Computed values

When LaRuGa in #129 is calculated with DFT (r2SCAN), the interband imaginary permittivity ε″ at 3 eV is 15 and the interband imaginary permittivity ε″ at 5 eV is 7.6.

When SrCa2InN in #123 is calculated with r2SCAN+rVV10, the interband imaginary permittivity ε″ at 3 eV is 7.7 and the interband imaginary permittivity ε″ at 5 eV is 4.3.

We ran DFT (r2SCAN) on Zr2AuZn in #38 and found that its interband imaginary permittivity ε″ at 3 eV is 11 and its interband imaginary permittivity ε″ at 5 eV is 6.1.

When LaMg3Ni in #11 is calculated with DFT (r2SCAN), the interband imaginary permittivity ε″ at 0.5 eV is 83, the interband imaginary permittivity ε″ at 0.75 eV is 64, the interband imaginary permittivity ε″ at 1 eV is 53, the interband imaginary permittivity ε″ at 1.25 eV is 37, the interband imaginary permittivity ε″ at 1.5 eV is 29 and the interband imaginary permittivity ε″ at 2 eV is 19.

When LaRh2SbP in P4/nmm is calculated with DFT (r2SCAN), the interband imaginary permittivity ε″ at 0.5 eV is 44, the interband imaginary permittivity ε″ at 0.75 eV is 32, the interband imaginary permittivity ε″ at 1 eV is 23, the interband imaginary permittivity ε″ at 1.25 eV is 20, the interband imaginary permittivity ε″ at 1.5 eV is 21 and the interband imaginary permittivity ε″ at 2 eV is 16.

We ran r2SCAN+rVV10 on La2AsTe in #123 and found that its interband imaginary permittivity ε″ at 3 eV is 6.4 and its interband imaginary permittivity ε″ at 5 eV is 8.8.

We ran DFT (r2SCAN) on Ni4AlSi in C2/m and found that its interband imaginary permittivity ε″ at 0.5 eV is 44, its interband imaginary permittivity ε″ at 0.75 eV is 19, its interband imaginary permittivity ε″ at 1 eV is 18, its interband imaginary permittivity ε″ at 1.25 eV is 18, its interband imaginary permittivity ε″ at 1.5 eV is 15 and its interband imaginary permittivity ε″ at 2 eV is 11.

When Ba3Ir4Zn4 in I-43m is calculated with DFT (r2SCAN), the interband imaginary permittivity ε″ at 3 eV is 8.6 and the interband imaginary permittivity ε″ at 5 eV is 5.6.